Task: estimate the PET-MAD-S 1.6 (machine-learned potential) result for Ga2BP3 in P3m1.
Answer: lowest zone-center optical phonon frequency (negative if imaginary) 81.64 1/cm

Task: estimate the DFT (r2SCAN) result for α-magnesium.
Answer: lowest zone-center optical phonon frequency (negative if imaginary) 134.0 1/cm, phonon resistivity ρ$_{ph}$ perpendicular to c at T = 300 K 4.380 uOhm cm, phonon-limited resistivity along the c axis at 300 K 3.739 uOhm cm, electron-phonon coupling constant λ 0.230 and conduction-electron mean free path at 300 K 26.90 nm
In experiments on Mg (P63/mmc), the resistivity is 4.48 μΩ cm (hcp, in the basal plane, 298 K), the resistivity is 3.94 μΩ cm (single crystal, along c, 300 K) and the electron–phonon coupling constant is 0.35 (recommended thermodynamic lambda).

Task: estimate the DFT-LDA result for CaCAs$_{2}$ in R$\bar{3}$m, #166.
Answer: lowest zone-center optical phonon frequency (negative if imaginary) 95.45 1/cm

Q: What does Stillinger-Weber (force field) give for cadmium telluride (+3% (001) biaxial strain)?
A: The lowest zone-center optical phonon frequency (negative if imaginary) is 163.7 1/cm.

Task: estimate the DFT (PBEsol) result for alpha-calcium fluoride (P = 5 GPa).
Answer: lowest zone-center optical phonon frequency (negative if imaginary) 289.7 1/cm, orientation-averaged phonon thermal conductivity at 300 K 15.59 W/mK and isotopically pure lattice thermal conductivity κ$_{pure}$ at 300 K, averaged over x, y and z 15.72 W/mK
In the lab, CaF2 (Fm-3m) at ambient pressure shows a thermal conductivity of 10 W/(m K) (300 K).

Q: What does DFT (PBEsol) give for Ag$_{2}$CuSn in I$\bar{4}$m2, #119?
A: The lowest zone-center optical phonon frequency (negative if imaginary) is 89.70 1/cm, the phonon resistivity ρ$_{ph}$ perpendicular to c at T = 300 K is 8.191 uOhm cm, the phonon-limited resistivity along the c axis at 300 K is 13.61 uOhm cm, the electron-phonon coupling constant λ is 0.333 and the conduction-electron mean free path at 300 K is 13.72 nm.

Q: What does MACE-MPA-0 (machine-learned potential) give for TaRhCoAl in P4mm, #99?
A: The lowest zone-center optical phonon frequency (negative if imaginary) is 90.86 1/cm.

Task: estimate the DFT (PBEsol) result for ScPd2Al in Fm-3m (on the lattice of ScPd2Sn).
Answer: lowest zone-center optical phonon frequency (negative if imaginary) 68.46 1/cm

Q: What does DFT (PBEsol) give for α-quartz silica in P3$_{1}$21, #152 (+1% (0001) biaxial strain)?
A: The lowest zone-center optical phonon frequency (negative if imaginary) is 115.3 1/cm, the orientation-averaged phonon thermal conductivity at 300 K is 4.189 W/mK, the κ$_{L}$ perpendicular to c at 300 K is 3.465 W/mK, the c-axis phonon thermal conductivity κ$_{ph}$ at T = 300 K is 5.639 W/mK and the isotopically pure lattice thermal conductivity κ$_{pure}$ at 300 K, averaged over x, y and z is 4.198 W/mK.
In experiments on unstrained SiO2 (low quartz, P3121), the thermal conductivity is 6 W/(m K) (single crystal, in the basal plane, 298 K). In experiments on unstrained SiO2 (quartz, P3121), the thermal conductivity is 9 W/(m K) and the thermal conductivity is 11.4 W/(m K) (single crystal, along c, 273 K).

Task: estimate the DFT (r2SCAN) result for TaNb2 in Fd-3m.
Answer: lowest zone-center optical phonon frequency (negative if imaginary) 129.1 1/cm, electron-phonon coupling constant λ 0.419 and conduction-electron mean free path at 300 K 4.936 nm

Q: What does PET-OMat-S+D3(BJ) (machine-learned potential) give for half-Heusler TiCoAs in F-43m?
A: The lowest zone-center optical phonon frequency (negative if imaginary) is 261.7 1/cm, the orientation-averaged phonon thermal conductivity at 300 K is 31.79 W/mK and the isotopically pure lattice thermal conductivity κ$_{pure}$ at 300 K, averaged over x, y and z is 32.48 W/mK.

Q: What does DFT (PBEsol) give for Ti2Cd in I4/mmm (+1.6% biaxial strain in the (001) plane, other dimensions held)?
A: The lowest zone-center optical phonon frequency (negative if imaginary) is 103.5 1/cm, the phonon resistivity ρ$_{ph}$ perpendicular to c at T = 300 K is 44.63 uOhm cm, the phonon-limited resistivity along the c axis at 300 K is 42.92 uOhm cm, the electron-phonon coupling constant λ is 0.460 and the conduction-electron mean free path at 300 K is 6.208 nm.

Task: estimate the PET-OMat-S (machine-learned potential) result for W$_{3}$Nb in Pm$\bar{3}$m, #221.
Answer: lowest zone-center optical phonon frequency (negative if imaginary) 82.95 1/cm

Q: What does DFT (PBEsol) give for CdZn$_{2}$Te$_{3}$ in I$\bar{4}$m2, #119?
A: The lowest zone-center optical phonon frequency (negative if imaginary) is 31.45 1/cm, the orientation-averaged phonon thermal conductivity at 300 K is 6.440 W/mK, the κ$_{L}$ perpendicular to c at 300 K is 7.237 W/mK and the isotopically pure lattice thermal conductivity κ$_{pure}$ at 300 K, averaged over x, y and z is 6.598 W/mK.

Task: estimate the DFT (PBEsol) result for 2H-silicon (+2.4% uniaxial strain parallel to [11$\bar{2}$0]).
Answer: lowest zone-center optical phonon frequency (negative if imaginary) 93.29 1/cm

Task: estimate the DFT (r2SCAN) result for Ti$_{2}$AlB in P6$_{3}$/mmc, #194.
Answer: lowest zone-center optical phonon frequency (negative if imaginary) 87.62 1/cm, phonon resistivity ρ$_{ph}$ perpendicular to c at T = 300 K 23.28 uOhm cm, phonon-limited resistivity along the c axis at 300 K 95.97 uOhm cm, electron-phonon coupling constant λ 0.488 and conduction-electron mean free path at 300 K 4.210 nm

Task: estimate the DFT (r2SCAN) result for Ti3AlGe in Pm-3m.
Answer: lowest zone-center optical phonon frequency (negative if imaginary) -119.7 1/cm

Q: What does DFT (PBEsol) give for MoP in P-6m2 (+3% biaxial strain in the (10-10) plane)?
A: The lowest zone-center optical phonon frequency (negative if imaginary) is 374.5 1/cm, the electron-phonon coupling constant λ is 0.308 and the conduction-electron mean free path at 300 K is 9.151 nm.

Q: What does DFT (r2SCAN) give for InCu2Sb in P-6m2?
A: The lowest zone-center optical phonon frequency (negative if imaginary) is 105.7 1/cm, the phonon resistivity ρ$_{ph}$ perpendicular to c at T = 300 K is 6.981 uOhm cm, the phonon-limited resistivity along the c axis at 300 K is 10.98 uOhm cm, the electron-phonon coupling constant λ is 0.320 and the conduction-electron mean free path at 300 K is 15.77 nm.

Task: estimate the DFT (PBEsol) result for NbAl$_{5}$ in P$\bar{3}$m1, #164.
Answer: lowest zone-center optical phonon frequency (negative if imaginary) 24.90 1/cm

Q: What does PET-OMat-S (machine-learned potential) give for Zr$_{2}$Ag in I4/mmm, #139 (+1.5% (001) biaxial strain, out-of-plane dimension fixed)?
A: The lowest zone-center optical phonon frequency (negative if imaginary) is 102.1 1/cm.

Q: What does PET-MAD-S 1.6 (machine-learned potential) give for ordered Nb$_{0.25}$Ta$_{0.75}$ in P4/mmm, #123?
A: The lowest zone-center optical phonon frequency (negative if imaginary) is 85.56 1/cm.

Q: What does DFT (r2SCAN) give for InAuAgSn in P3m1?
A: The lowest zone-center optical phonon frequency (negative if imaginary) is 71.31 1/cm.

Task: estimate the DFT (PBEsol) result for 2H delafossite copper aluminum oxide.
Answer: lowest zone-center optical phonon frequency (negative if imaginary) 72.56 1/cm, orientation-averaged phonon thermal conductivity at 300 K 60.88 W/mK, κ$_{L}$ perpendicular to c at 300 K 53.36 W/mK, c-axis phonon thermal conductivity κ$_{ph}$ at T = 300 K 75.91 W/mK and isotopically pure lattice thermal conductivity κ$_{pure}$ at 300 K, averaged over x, y and z 61.73 W/mK
Experiment gives CuAlO2 (delafossite, R-3m) a thermal conductivity of 3.5 W/(m K) (298 K, bulk material).

Task: estimate the DFT (PBEsol) result for MgCuO2 in P-4m2.
Answer: lowest zone-center optical phonon frequency (negative if imaginary) 197.7 1/cm

Task: estimate the DFT (r2SCAN) result for Nb$_{2}$Mo in P$\bar{3}$m1, #164.
Answer: lowest zone-center optical phonon frequency (negative if imaginary) 171.8 1/cm, phonon resistivity ρ$_{ph}$ perpendicular to c at T = 300 K 8.998 uOhm cm, phonon-limited resistivity along the c axis at 300 K 9.091 uOhm cm, electron-phonon coupling constant λ 0.560 and conduction-electron mean free path at 300 K 6.967 nm

Task: estimate the DFT (PBEsol) result for Al2Sn in Fm-3m.
Answer: lowest zone-center optical phonon frequency (negative if imaginary) 174.1 1/cm

Q: What does PBE+D3(BJ)-ATM give for Y$_{2}$InN$_{3}$ in P$\bar{3}$m1, #164 (P = 15 GPa)?
A: The lowest zone-center optical phonon frequency (negative if imaginary) is 117.7 1/cm and the average high-frequency dielectric constant is 8.843.

Task: estimate the DFT (PBE) result for CdCuSSe in Pmm2, #25.
Answer: lowest zone-center optical phonon frequency (negative if imaginary) 56.77 1/cm

Task: estimate the PET-OMat-S (machine-learned potential) result for VGeSi in P4/nmm, #129.
Answer: lowest zone-center optical phonon frequency (negative if imaginary) 145.9 1/cm

Task: estimate the GFN1-xTB (tight binding) result for ordered Sb$_{0.5}$P$_{1.5}$AsGa$_{2}$ in R3m, #160.
Answer: lowest zone-center optical phonon frequency (negative if imaginary) -33.06 1/cm

Task: estimate the DFT (PBEsol) result for α-aluminum fluoride in R$\bar{3}$c, #167 (P = 2.5 GPa).
Answer: lowest zone-center optical phonon frequency (negative if imaginary) 151.5 1/cm, orientation-averaged phonon thermal conductivity at 300 K 19.96 W/mK, κ$_{L}$ perpendicular to c at 300 K 16.89 W/mK, c-axis phonon thermal conductivity κ$_{ph}$ at T = 300 K 26.10 W/mK and isotopically pure lattice thermal conductivity κ$_{pure}$ at 300 K, averaged over x, y and z 19.96 W/mK
As measured, AlF3 (phase not stated) has a thermal conductivity of 0.31 W/(m K) (cross-plane, 0.194-0.544 um film on sapphire).